{"compound": "tin cadmium selenide SnCd4Se5", "space_group": "I-4", "method": "LDA", "unit cell volume (20 atoms) [Å³]": 582.5}
{"compound": "intermetallic NiCu4", "space_group": "C2/m", "method": "PET-OMat-S (machine-learned potential)", "unit cell volume [Å³]": 115.3, "number of atoms in the cell": 10}
{"compound": "As1 Cu2 Mg2 P1", "space_group": "Imma", "method": "HSE", "unit cell volume [Å³]": 381.1, "number of formula units Z": 4}
{"compound": "MoFe3Te4", "space_group": "P-43m", "method": "MACE-MPA-0 (machine-learned potential)", "unit cell volume (8 atoms) [Å³]": 203.8}